Simulation summary

formula  symmetry  method  remark  result
Ti2Co2Ir2ZnGa  P-4m2  DFT-r2SCAN  -  magnetic moment 0.00 μB/formula unit
CeGdCuO4  Cmcm  DFT-HSE06  another spin order may be lower  net magnetic moment 7.56 μB per formula unit